Calculated properties

ZrCrSi (101) (Pnma), ZrSi-terminated, with Zr beneath
functional: r2SCAN
work function: 3.60 eV